First-principles data

Task: estimate the PBEsol result for Si: the Si(001) surface with 1 Si and 4 H added, structure 872783.
Answer: energy referenced to the starting point -1.03 eV